Calculated properties

TM gives CdNi7 (space group Fm-3m) (lattice fixed to that of Ni7Zn) an electronic DOS in a window of about ±0.2 eV centered on the Fermi energy of 1.109 states/eV per atom, a spin polarization ratio near the Fermi energy of -67.69 % and a maximum local spin moment of 0.510 Bohr magnetons.
PBEsol gives Cr3Te2Se2 (space group C2/m) an electronic DOS in a window of about ±0.2 eV centered on the Fermi energy of 0.499 states/eV per atom, a spin polarization ratio near the Fermi energy of 79.23 %, a VRH shear modulus G of 27.83 GPa, a Young's modulus (Voigt–Reuss–Hill average) of 70.53 GPa, a maximum local spin moment of 3.411 Bohr magnetons and an isotropic Poisson ratio (VRH) of 0.267.
HSE06 predicts that CuAuBa2 (space group Fm-3m) has an electronic DOS in a window of about ±0.2 eV centered on the Fermi energy of 0.887 states/eV per atom, a VRH shear modulus G of 12.67 GPa, a Young's modulus (Voigt–Reuss–Hill average) of 32.67 GPa, a C11 of 46.07 GPa, a C12 of 15.77 GPa and a C44 of 11.24 GPa.
mBEEF gives A15 V3Ga (space group Pm-3n) an electronic DOS in a window of about ±0.2 eV centered on the Fermi energy of 1.711 states/eV per atom.
optB86b-vdW predicts that CuLaCa (space group Cmcm) (lattice fixed to that of CaLaNi) has an electronic DOS in a window of about ±0.2 eV centered on the Fermi energy of 1.197 states/eV per atom.
HSEsol predicts that the (111) face of Pd3Eu (space group Pm-3m) (slab thickness = 4.7 Å) has an electronic DOS in a window of about ±0.2 eV centered on the Fermi energy of 0.795 states/eV per atom, a spin polarization ratio near the Fermi energy of 46.46 % and a maximum local spin moment of 6.924 Bohr magnetons.
PBEsol predicts that TaNb2W3Al2 (space group C2) has an electronic DOS in a window of about ±0.2 eV centered on the Fermi energy of 0.970 states/eV per atom.
r²SCAN gives Ta2MoPd (space group Fm-3m) (on the lattice of Hf2MoPd) an electronic DOS in a window of about ±0.2 eV centered on the Fermi energy of 1.061 states/eV per atom, a mean carrier speed at the Fermi energy of 3.417 10⁵ m/s, a direction-averaged Drude plasma frequency of 5.213 eV and an orientation-averaged ρλ product of 7.466 10⁻¹⁶ Ω m².
rMGGAC gives niobium monoxide (space group Pm-3m) (+1.5% strain applied along the [111] axis) an electronic DOS in a window of about ±0.2 eV centered on the Fermi energy of 0.345 states/eV per atom.
PBEsol predicts that InCoMn2 (space group F-43m) ((001) in-plane biaxial strain of +1.2%) (remark: doubtful) has an electronic DOS in a window of about ±0.2 eV centered on the Fermi energy of 0.612 states/eV per atom, a mean carrier speed at the Fermi energy of 1.752 10⁵ m/s, a spin polarization ratio near the Fermi energy of 8.53 %, a maximum local spin moment of 3.114 Bohr magnetons, a MAE (positive for easy axis) of -0.011 meV atom⁻¹ and a MAE density (easy axis if positive) of -0.135 MJ/m³.
r²SCAN predicts that Pd4Ag5 (space group C2/m) (-1.5% biaxial strain in the (001) plane) has an electronic DOS in a window of about ±0.2 eV centered on the Fermi energy of 0.288 states/eV per atom, a total energy per atom referenced to zero strain of 4.187 meV atom⁻¹ and a mean in-plane stress (negative in compression) of -2.727 GPa.
TM predicts that Ga2Cr3 (space group P4/mbm) (remark: not the ground state) has an electronic DOS in a window of about ±0.2 eV centered on the Fermi energy of 0.851 states/eV per atom, a spin polarization ratio near the Fermi energy of 32.63 % and a maximum local spin moment of 1.058 Bohr magnetons.
HISS gives NbGeP (space group P4/nmm) an electronic DOS in a window of about ±0.2 eV centered on the Fermi energy of 0.198 states/eV per atom, a VRH shear modulus G of 123.5 GPa, a Young's modulus (Voigt–Reuss–Hill average) of 302.1 GPa, a C11 of 343.6 GPa, a C12 of 96.70 GPa and a C13 of 78.53 GPa.
MS2 predicts that TaRuCo (space group P63/mmc) (+3% uniaxial strain along [0001]) has an electronic DOS in a window of about ±0.2 eV centered on the Fermi energy of 0.575 states/eV per atom.
r²SCAN gives Ni2LaGe (space group R-3m) (remark: doubtful: the average over energy may be far from the value at the Fermi level itself, and can even change the other way) an electronic DOS in a window of about ±0.2 eV centered on the Fermi energy of 0.657 states/eV per atom.
HSE06 predicts that IrCoAl2 (space group P4/mmm) (+3% biaxial strain in the (001) plane) has an electronic DOS in a window of about ±0.2 eV centered on the Fermi energy of 0.193 states/eV per atom, a spin polarization ratio near the Fermi energy of 1.76 % and a maximum local spin moment of 1.081 Bohr magnetons.